First-principles data

When tetragonal BaGe3Pd (I4mm) (at 2 GPa) is calculated with DFT (PBEsol), the lowest optical phonon at the zone centre (negative if imaginary) is 100.9 cm⁻¹.